First-principles data

Compound; Symmetry; Theory; Formation energy from the elements [eV/atom]
ZnBeGe2N4; I-42m; r²SCAN; -0.52
Cs2Zn(N3)4; I-42m; r²SCAN; 0.08
SbS₂; R3̄m, no. 166; r²SCAN; -0.13
Mg₄Ag₃Bi; P4/mmm, no. 123; r²SCAN; -0.14